DFT results

amorphous 60TiO2-28ZrO2-12MgO (mol%) by r2SCAN+rVV10 (remark: a learned potential made the glass) => Cahill-Pohl minimum thermal conductivity at room temperature 1.2 W/m·K, glass-limit thermal conductivity from Cahill's formula for T ≫ Θ_D 1.4 W/m·K, P-wave velocity V_P 6.44 km s⁻¹, transverse elastic wave velocity 3.38 km s⁻¹
orthorhombic O (Fmmm, #69) by r2SCAN+rVV10 => electric field gradient V_zz at O 14.0 ×10²¹ V/m², quadrupole asymmetry parameter for oxygen 0.02, O NQCC (absolute value) 8.69 MHz, highest-frequency O NQR line 2.61 MHz
rhombohedral C18H6Mg3O12 (R-3, #148), conduction electrons by r2SCAN+SOC => S at carrier concentration 1e+18 cm⁻³ and T = 300 K -745 μV/K, S at carrier concentration 1e+19 cm⁻³ and T = 300 K -547 μV/K, S at carrier concentration 1e+20 cm⁻³ and T = 300 K -348 μV/K, S at carrier concentration 1e+21 cm⁻³ and T = 300 K -142 μV/K
monoclinic PdZrSe2 (P21/c, #14) by r2SCAN+rVV10 shifted to the HSE06 gap => calculated absorption onset relative to the band gap 0.04 eV, absorption threshold for vertical transitions at α = 10 μm⁻¹ 1.57 eV, optical absorption coefficient for vertical transitions at a wavelength of 589 nm 29 per μm, limiting efficiency of a 0.5-micrometre-thick solar cell based on the direct absorption spectrum 20.3 %
CuAu-I-type MnPt by r2SCAN, corrected for spin-orbit coupling => formation energy from the elements -0.7 eV per atom
tetragonal ThRu2Si2 (I4/mmm, #139) by r2SCAN meta-GGA => avg. on-site spring constant k of Th 105 N/m, avg. on-site spring constant k of Ru 252 N/m, avg. on-site spring constant k of Si 196 N/m
monoclinic Y2Cr4Ga3N3 (C2/c, #15) by r2SCAN meta-GGA => electric field gradient V_zz at Y -2.31 ×10²¹ V/m², quadrupole asymmetry parameter for yttrium 0.37
monoclinic Pb2InPuBr8 (P2/m, #10) by r2SCAN+rVV10 => distance to the convex hull 69 meV atom⁻¹, cohesive energy 3.27 eV per atom, mass per unit volume 5.35 g/cm³, spin-orbit-corrected formation energy per atom -1.175 eV per atom
hexagonal TiNi3(10-10) slab (P63/mmc, #194), no spin by r2SCAN meta-GGA => surface energy γ 2.5 J/m2
orthorhombic Y2SnSb (Cmcm, #63) by r2SCAN+rVV10 => shear modulus G 37.8 GPa, Young's modulus 95.5 GPa, ν 0.26, mass per unit volume 6.10 g/cm³, bulk modulus −V(∂P/∂V) 67.2 GPa, A^U 1.6
calcite-type GaBO3 by HSE06 hybrid DFT => N_v*K* (electrons, HSE06) 1.2, effective mass m* of electrons along the axis of smallest mass from the HSE06 hybrid functional 0.45 m₀, HSE06 conduction-band effective mass in the heavy-mass direction 1.59 m₀, minimum same-k energy spacing from the lowest conduction band to the next near the conduction band minimum in HSE06 2.14 eV, assured HSE06 conduction-band complexity factor 1.2, assured electron DOS mass m_de calculated with the HSE06 hybrid functional 0.67 m₀
P4N3Cl11 (R3), S substituting for N, 1 in 6 by r2SCAN meta-GGA => total spin magnetic moment of the cell 1 μB, largest single-site spin moment (m_max) 0.232 μB
tetragonal Au14ZnIn (P4/mmm, #123) by r2SCAN meta-GGA => unscreened Drude plasma energy 7.51 eV, smallest principal Drude plasma energy ħω_p 7.35 eV, −ε_1/ε_2 at 633 nm 3.8, fraction of incident sunlight absorbed by an opaque specimen 20 %, T_lum (film thickness 10 nm) 56 %, hyperbolic bandwidth 0.00 eV
tetragonal Pr5B2C5(100) slab (P4/ncc, #130), terminated by Pr over C and B by r2SCAN meta-GGA => WF 2.6 eV
Au3InSb (Cmcm) by r2SCAN meta-GGA => volume 24 Å³ per atom
tetragonal Ag2ZnSiTe4 (I-4, #82) by r2SCAN meta-GGA => m_h* (harmonic average over directions) 0.239 m₀, Hill-averaged shear modulus G_H 17.92 GPa, aggregate Young's modulus Y (VRH) 47.76 GPa, single-crystal elastic constant C11 64.62 GPa, single-crystal elastic constant C12 38.69 GPa
trigonal GaGeBi2 (P-3m1, #164) by r2SCAN+rVV10 => volume 30 Å³ per atom
BaCuSi (P63/mmc), (0001) surface, slab: large by RPBE => OH adsorption energy (RPBE) -1.58 eV
triclinic NaAgZr2F11 (P-1, #2) by r2SCAN shifted to the HSE06 gap => absorption threshold for vertical transitions at α = 1 μm⁻¹ 3.16 eV, calculated absorption onset relative to the band gap 0.07 eV, absorption threshold for vertical transitions at α = 10 μm⁻¹ 5.15 eV, optical absorption coefficient for vertical transitions at a wavelength of 589 nm 0.00 per μm, limiting efficiency of a 0.5-micrometre-thick solar cell based on the direct absorption spectrum 1.1 %
orthorhombic HfSeH2 (Pmn21, #31), -2% uniaxial strain along [100] by PET-OMAD-S (machine-learned potential) => lowest ω_opt(Γ) (< 0 if imaginary) 99.31 1/cm
C15 PrNi2 by r2SCAN meta-GGA => formation energy from the elements -0.2 eV per atom
Cs2TlF5 (C2/m) by r2SCAN meta-GGA => m_h* (14° from a*) 32 m₀, hole effective mass along the b axis 33 m₀
triclinic C6H12O6 (P-1, #2) by r2SCAN+rVV10 => hole mass 19° off the (010) normal 5.7 m₀, hole mass 9° off the a-axis 14 m₀, effective mass of holes at 12° to the ab-plane normal 38 m₀
antiperovskite Ca3TlN, sodium substitutional on calcium (Na_{Ca}), 1 in 24 by DFT (PBEsol) => substitution energy 1.4 eV
Ti3AlC(111) deposited on CoSi2(111) by r2SCAN+rVV10 => work of separation W_sep 4.03 J/m2, d_min (film–substrate) 2.42 angstrom, Φ(Ti3AlC) − Φ(CoSi2) -0.81 eV
orthorhombic FeIr3 (Pmmn, #59) by r2SCAN meta-GGA => mean Bader atomic volume of iron 9.1 Å^3, mean Bader atomic volume of iridium 15.3 Å^3
tetragonal BaZn2Sn2 (P4/nmm, #129) by r2SCAN meta-GGA => superconducting Tc (mu* = 0.10) 0.23 K, superconducting Tc (mu* = 0.16) 0.00 K
monoclinic W3NiP4 (Pm, #6) by r2SCAN meta-GGA => shear modulus G 96.6 GPa, Young's modulus 250 GPa, ν 0.30, mass per unit volume 10.8 g/cm³, bulk modulus −V(∂P/∂V) 203 GPa, A^U 0.56
monoclinic BaAuZn11 (C2/m, #12) by r2SCAN meta-GGA => electric field gradient V_zz at Ba 6.87 ×10²¹ V/m², quadrupole asymmetry parameter for barium 0.59, Ba NQCC (absolute value) 39.2 MHz, highest-frequency Ba NQR line 20.7 MHz
ScBiO3 (P21/c), (100) surface, 13.0 Å film by DFT (PBEsol) => CBM depth below vacuum 2.9 eV
Y3ZrAl8 (P3m1) by r2SCAN meta-GGA => reflectivity at 450 nm 55 %, reflectivity at 550 nm 55 %, reflectivity at 633 nm 56 %, reflectivity at 650 nm 56 %
NiPd14Te (Amm2) by r2SCAN meta-GGA => local magnetic moment on Ni 1.00 μB